formula & symmetry & system & theory & remark & result \\
\hline
ZrGa2 & Cmmm & - & DFT-r2SCAN & - & mean Bader atomic volume of zirconium 15.3 Å^3; mean Bader atomic volume of gallium 18.9 Å^3 \\
Ca2RhB & R3m & - & r2SCAN+rVV10 & - & E_f -0.36 eV/atom \\
c-diindium trioxide & - & - & HSE06+D3 & - & static dielectric constant ε0 10.0 \\
Bi2NiPtO6 & R3 & at 300 K & r2SCAN+U & - & third-order anharmonic force in classically sampled thermal configurations as a percent of the harmonic force 15; percentage contribution of four-phonon processes to the scattering of heat-carrying phonons 5; percentage contribution of tunneling to thermal conductivity 7 \\
Mg4Cd2TeSe5 & P1 & +1% uniaxial strain along [001] & DFT-r2SCAN & - & lowest Γ-point phonon frequency excluding acoustic modes (imaginary reported as negative) 42.88 1/cm; average ε∞ 5.000; direction-averaged n(0) 2.236 \\
Ag2CuMgF6 & P21/c & - & r2SCAN and HSE06 & - & highest polar LO phonon frequency 581 1/cm \\
Ba2Mg7F18 & P-1 & - & DFT-r2SCAN & - & C45 1.9 GPa; C46 -1.0 GPa; C56 2.0 GPa \\
Y2BiWO8 & Cmmm & - & DFT-r2SCAN & - & λ at the reflectance dip 410 nm; dip reflectance 14 % \\
Pa-3 CuS2(100) on Pnma SrRuO3(010) & - & - & r2SCAN+rVV10 & - & W_sep 1.76 J/m²; shortest interfacial contact distance 2.26 Å; work function of CuS2 minus that of SrRuO3 0.40 eV \\
SnGeSi2 & I-42d & holes & r2SCAN + spin-orbit coupling & The undoped crystal's own electrons and holes change the coefficient by 10 μV/K or more up to 10¹⁹ per cm³ at 900 K, and the second set's often at heavier doping and lower temperature too. Those values hang on the gap, and on giving electrons and holes the same relaxation time. r2SCAN usually makes a gap too narrow. HSE06 gives these bands a gap of 0.97 eV & thermoelectric power at 600 K and a carrier density of 1e+18 cm⁻³ 524 uV/K; thermoelectric power at 600 K and a carrier density of 1e+19 cm⁻³ 334 uV/K; thermoelectric power at 600 K and a carrier density of 1e+20 cm⁻³ 166 uV/K; thermoelectric power at 600 K and a carrier density of 1e+21 cm⁻³ 61 uV/K \\
Cu2ZnInS4 & I-42m & - & DFT-r2SCAN & - & maximum ρλ over the transport axes 25.5 ×10⁻¹⁶ Ω m² \\
MnPO4 & P-1 & - & r2SCAN + spin-orbit coupling & - & Mn orbital magnetic moment (spin quantization axis along [1 0.68 −0.28]) -0.026 μB \\
YFeIr & Imma & - & DFT-r2SCAN & - & mean Bader atomic volume of yttrium 14.3 Å^3; mean Bader atomic volume of iron 14.1 Å^3; mean Bader atomic volume of iridium 23.5 Å^3 \\
manganese(II) phosphate fluoride & C2/c & - & r2SCAN+U shifted to the HSE06 gap & - & RI (long-wavelength limit) 1.67; ε∞ 2.77; index of refraction at 589 nm 1.68; static electronic birefringence 0.014; Δn(589 nm) 0.015; Vd 62 \\
FrPbF3 & R3c & - & B3LYP+SOC & - & calculated band-gap energy 4.18 eV \\
Rb2CuTe2 & C2/m & - & r2SCAN+rVV10 & - & E_f -0.78 eV/atom \\
Li2InNiF8 & Cmmm & at 3 GPa & DFT-HSE06 & - & net spin moment 0.08 Bohr magnetons per atom \\
C28H18Eu2N4O16S2 & P-1 & - & r2SCAN+rVV10 & - & mean Bader atomic volume of nitrogen 13.4 Å^3; mean Bader atomic volume of hydrogen 4.8 Å^3; mean Bader atomic volume of europium 14.7 Å^3; mean Bader atomic volume of carbon 8.9 Å^3; mean Bader atomic volume of oxygen 16.1 Å^3; mean Bader atomic volume of sulfur 5.1 Å^3 \\
CuUCl6 & C2/m & - & DFT-HSE06 & - & calculated direct band gap 1.64 eV \\
NaAgSbBr6 & P312 & - & r2SCAN+rVV10 & - & N(EF) including spin-orbit coupling 0.54 per eV per atom \\
ScGa on a diamond(001) substrate & - & - & DFT-r2SCAN & - & interface energy per unit area 3.33 J/m² \\
LaCuO3 & Pbcm & - & DFT-r2SCAN & - & F_vib including zero-point energy at 50 K 61 meV atom⁻¹; F_vib including zero-point energy at 100 K 59 meV atom⁻¹; F_vib including zero-point energy at 200 K 49 meV atom⁻¹; F_vib including zero-point energy at 298 K 32 meV atom⁻¹; F_vib including zero-point energy at 600 K -60 meV atom⁻¹; F_vib including zero-point energy at 1000 K -237 meV atom⁻¹ \\
SrMgPdSi2 & I-4m2 & - & DFT-r2SCAN & - & λ at the reflectance dip 740 nm; dip reflectance 37 % \\
anatase titanium(IV) oxide & I41/amd & aluminum–yttrium complex (Al_Ti–Y_Ti) & DFT-HSE06 & - & metastable (1-/0) acceptor level above the valence band 1.41 eV; metastable (1-/0) acceptor level below the conduction band 2.24 eV; metastable (2-/1-) double acceptor level above the valence band 1.12 eV; metastable (2-/1-) double acceptor level below the conduction band 2.53 eV \\